When Fr<sub>2</sub>SnAs<sub>2</sub> (francium tin arsenide) [Ibam, no. 72] is calculated with r²SCAN+rVV10, the volume is 40.7 Å³/atom.
We ran DFT (r2SCAN) on a (001)-oriented surface of ZrReSi (zirconium rhenium silicide) [Pnma, no. 62] and found that its work function is 3.89 eV.
We ran r²SCAN+rVV10 on Ba<sub>2</sub>GaSnN (barium gallium tin nitride) [P2<sub>1</sub>/m, no. 11] and found that its elastic constant (C11) is 86.5 GPa, its elastic constant (C12) is 24.7 GPa, its elastic constant (C13) is 27.9 GPa, its elastic constant (C22) is 92.5 GPa, its elastic constant (C23) is 23.5 GPa and its elastic constant (C33) is 61.0 GPa.
We ran DFT (r2SCAN) on a (010)-oriented surface of intermetallic Ho<sub>2</sub>Ni<sub>2</sub>Pb [Cmmm, no. 65] (outermost layer a half-occupied layer of Pb, subsurface Ho) and found that its surface energy is 1.11 J/m2.
We ran DFT (r2SCAN) on K<sub>2</sub>Sb<sub>2</sub>TeSe<sub>3</sub> [P1, no. 1] and found that its hole mass (harmonic mean over directions) is 1.470 m_e.
When interstitial H (H<sub>i</sub>) in Li<sub>2</sub>(OH)I [Pnma, no. 62] (under the most favorable growth conditions for the defect) is calculated with r²SCAN with HSE06 band edges, the formation energy with Fermi level at valence band top (charge +1) is -0.97 eV, the formation energy with Fermi level at valence band top (charge 0) is 2.88 eV and the formation energy with Fermi level at valence band top (charge -1) is 5.63 eV.
When Ba3Er2Cu2PtO10 [C2/m] is calculated with r²SCAN+U, the largest spin moment within a sphere without 4f moments is 0.63 μB.
When holes in ZnAlON [Pca21] is calculated with r²SCAN with spin–orbit coupling, the Seebeck coefficient at 600 K (doping 1e+18 per cm³) is 706 μV/K, the Seebeck coefficient at 600 K (doping 1e+19 per cm³) is 508 μV/K, the Seebeck coefficient at 600 K (doping 1e+20 per cm³) is 314 μV/K and the Seebeck coefficient at 600 K (doping 1e+21 per cm³) is 149 μV/K.
When La<sub>6</sub>SbAs<sub>2</sub>Te<sub>3</sub> [C2/m, no. 12] is calculated with r²SCAN+rVV10, the shear modulus is 34.6 GPa, the Young's modulus is 87.7 GPa, the Poisson ratio is 0.27, the density is 6.34 g/cm³, the hydrostatic bulk modulus is 62.8 GPa and the universal anisotropy index is 1.9.
We ran DFT (r2SCAN) on Nb<sub>2</sub>CH<sub>2</sub> [P-3m1, no. 164] and found that its bulk modulus is 216 GPa.
We ran r²SCAN+rVV10 on Bi<sub>9</sub>I<sub>2</sub> (bismuth iodide) [P2<sub>1</sub>/m, no. 11] and found that its nearest neighbours (Bi–Bi) is 3.03 Å and its nearest neighbours (Bi–I) is 3.09 Å.
We ran DFT (r2SCAN) on CaP<sub>3</sub>O<sub>9</sub> [C222<sub>1</sub>, no. 20] and found that its electron mass (along b) is 2.4 m_e and its electron mass (along a) is 3.4 m_e.
When a (100)-oriented surface of GaAl<sub>4</sub>PAs<sub>4</sub> [Imm2, no. 44] (d<sub>slab</sub> = 8.0 Å) is calculated with hybrid DFT (HSE06), the mean distance to the nearest neighbour is 2.397 Å, the distance between the film's outermost nuclei is 6.503 Å and the shortest distance between two atoms is 2.322 Å.
When TiSe<sub>3</sub> (titanium selenide) [P2<sub>1</sub>/m, no. 11] is calculated with r²SCAN+rVV10 (remark: without LO-TO splitting), the highest zone-center phonon frequency is 336 cm-1.
We ran r²SCAN+rVV10 on a (0001)-oriented surface of Gd<sub>2</sub>(C<sub>3</sub>H<sub>2</sub>O<sub>6</sub>)<sub>3</sub>·6H<sub>2</sub>O [R32, no. 155] (outermost layer Gd, subsurface 3 O, from the bulk band edges) and found that its surface ionization energy is 7.14 eV.
When Li<sub>2</sub>HgSiSe<sub>2</sub>Te<sub>2</sub> [Fmm2, no. 42] is calculated with hybrid DFT (HSE06), the calculated smallest direct gap is 1.378 eV.
When a-Al<sub>0.5</sub>Ca<sub>0.34</sub>B<sub>0.16</sub>O<sub>0.693</sub>N<sub>0.425</sub> is calculated with r²SCAN+rVV10 (remark: a learned potential made the glass), the longitudinal speed of sound is 6.91 km/s and the transverse speed of sound is 3.71 km/s.
When CoCrF<sub>5</sub> (cobalt chromium fluoride) [Immm, no. 71] is calculated with r²SCAN+U, the formation energy is -2.68 eV/atom.
When a Te antisite on the Cd site (Te<sub>Cd</sub>) in ordered Cd<sub>0.5</sub>Zn<sub>0.5</sub>Te [I-42d, no. 122] is calculated with r²SCAN+rVV10 with HSE06 band edges, the emission width at 300 K (hole capture at charge -1) is 0.46 eV.
When ordered GeTe<sub>0.5</sub>S<sub>0.5</sub> [P2<sub>1</sub>/m, no. 11] is calculated with r²SCAN+rVV10, the density is 5.10 g/cm³, the energy above competing phases is 75 meV/atom and the cohesive energy is 3.53 eV/atom.
When cubic Laves phase HfZn<sub>2</sub> is calculated with DFT-PBE, the formation energy is -0.22 eV/atom.
When the (112) surface of Sc3MgC4 [Immm] is calculated with DFT (r2SCAN), the surface energy is 1.43 J/m2.
We ran DFT (r2SCAN) on CaMg3Cu8 [R3m] and found that its permittivity at 633 nm (ε1) is -14 and its permittivity at 633 nm (ε2) is 9.4.
When InCrSe<sub>3</sub> (indium chromium selenide) [Pnma, no. 62] is calculated with r²SCAN+rVV10 and PBEsol+U, the strongest infrared line is 240 cm-1, the strongest infrared line's intensity is 265 km/mol, the total infrared intensity is 726 km/mol and the highest polar longitudinal frequency is 280 cm-1.